| crystal | space group | case | theory | result |
|---|---|---|---|---|
| La6NiIr2Pt | R3 | - | r2SCAN meta-GGA | color coordinate L* 73; CIELAB a* (+ red, − green) 1; yellowness (b*) -1; CIELAB chroma 1 |
| Y3Sb2Te | #164 | - | r2SCAN+rVV10 | elastic stiffness C11 117 GPa; elastic stiffness C12 33.0 GPa; elastic stiffness C13 47.3 GPa; elastic stiffness C33 99.9 GPa; elastic stiffness C44 56.5 GPa; elastic stiffness C14 21.1 GPa |
| orthorhombic SrGe2 | - | (100) facet, top layer Sr, then Ge, from the bulk band edges | HSE06 hybrid DFT | surface ionization energy 2.98 eV |
| tetragonal perovskite VPbO3 | - | double counting: following, kelvin: 1200 | PBEsol+DMFT at 1200 K | magnetic-ion character at the poorer band edge in DMFT, set to 0 if gapless or if a wide band determines the gap 81 % |